Calculated properties

Li3NbO4 (I-43m), neutral Nb vacancy, Nb-rich
functional: r²SCAN
formation energy: 13.57 eV

La2NdCuAl2O9 (C2/c), neutral V_{O} center, oxygen-rich environment
functional: r²SCAN
formation energy: 1.55 eV

ordered Sn0.2Ge0.6Si0.2 (P1), neutral V_{Ge} center (next to 4 Sn), 30-atom host supercell, chemical potentials taken from the elemental phases
functional: PET-OMat-S (machine-learned potential)
formation energy: 0.67 eV

ScZn2BiO6 (R3), neutral V_{Sc} center, 40-atom host supercell, chemical potentials taken from the elemental phases
functional: r²SCAN+rVV10
formation energy: 14.38 eV

ZnSc4N2S (P-6m2), neutral V_{N} center, nitrogen-rich environment
functional: r²SCAN
formation energy: 4.79 eV

FrCu3S2 (P-3m1), neutral S_{i} center, 36-atom host supercell, chemical potentials taken from the elemental phases
functional: HSE06
formation energy: 1.29 eV

LaAuGa5 (P4/mmm), neutral V_{Au} center, 28-atom host supercell, chemical potentials taken from the elemental phases
functional: PET-OMat-S (machine-learned potential)
formation energy: 1.39 eV

Zr4CoGa (P4/mcc), neutral Ga_{Co} center, 24-atom host supercell, chemical potentials taken from the elemental phases
functional: r²SCAN
formation energy: -0.84 eV

ZrCd (P4/nmm), neutral V_{Cd} center, supercell of 36 atoms, under cadmium-rich conditions
functional: r²SCAN
formation energy: 1.30 eV

Fe4CoGa2 (R-3m), neutral V_{Ga} center, gallium-rich environment
functional: r²SCAN
remark: ends as Fe on Ga's site beside a vacancy of Fe
formation energy: 1.13 eV

YIrGe2 (Immm), neutral V_{Y} center, Wyckoff 4i, x = 0, y = 0, z = 0.21, yttrium-rich growth
functional: r²SCAN
formation energy: 4.02 eV

Ca3Pt2Ga9 (C2/m), neutral V_{Ga} center (5-fold site), 28-atom host supercell, chemical potentials taken from the elemental phases
functional: PBEsol
formation energy: 1.32 eV

Rb2AgPS4 (P-1), neutral V_{Rb} center (7-fold site), 32-atom host supercell, chemical potentials taken from the elemental phases
functional: r²SCAN+SOC
remark: doubtful: it includes the strain energy of another functional's geometry
formation energy: 3.62 eV

TiCoAl4 (Amm2), neutral C interstitial, 36-atom cell, from the pure elements
functional: vdW-DF2
remark: doubtful: it includes the strain energy of another functional's geometry
formation energy: 1.57 eV

Li2PdSb (F-43m), neutral Li_{Sb} center, 32-atom host supercell, chemical potentials taken from the elemental phases
functional: PBEsol
formation energy: 1.64 eV

Ta3Mo5 (I4mm), neutral Mo_{Ta} center (next to 10 Mo and 4 Ta), supercell of 32 atoms, under molybdenum-rich conditions
functional: PBEsol
formation energy: -0.36 eV

LaNi2Si2 (I4/mmm), neutral V_{Si} center, silicon-rich environment
functional: r²SCAN
formation energy: 2.19 eV

Mg4La2PtAg (Amm2), neutral V_{Mg} center (next to 2 Ag, 5 La, 4 Mg and 1 Pt), 32-atom host supercell, chemical potentials taken from the elemental phases
functional: PET-OMat-S (machine-learned potential)
formation energy: 1.27 eV

Zr2TiMoC4 (R3m), neutral C_{i} center, 32-atom host supercell, chemical potentials taken from the elemental phases
functional: LDA
remark: doubtful: it includes the strain energy of another functional's geometry
formation energy: 2.63 eV

Li2Ga2W3TeO16 (P2), neutral V_{O} center, oxygen-rich environment
functional: r²SCAN
formation energy: 1.99 eV

Y3Rh7Ge4 (C2/m), neutral Y vacancy, Y-rich
functional: r²SCAN
formation energy: 4.08 eV

Ba2Ta15O32 (R-3), neutral Ba vacancy, Ba-rich
functional: r²SCAN
formation energy: 3.56 eV

RuRh2Pt6 (C2/m), neutral V_{Pt} center (next to 6 Pt, 5 Rh and 1 Ru), 36-atom host supercell, chemical potentials taken from the elemental phases
functional: PBEsol
formation energy: 1.39 eV

ordered Zr0.5Ti0.5N (P4/mmm), neutral V_{Ti} center, titanium-rich environment
functional: r²SCAN
formation energy: 2.05 eV